Calculated properties

| Formula | Symmetry | Method | Electronic mean free path ℓ at T = 300 K calculated with r²SCAN [nm] |
|---|---|---|---|
| BiPd5Se2 | I4/mmm, No. 139 | phonons alone in r2SCAN, at 300 K | 4.6 |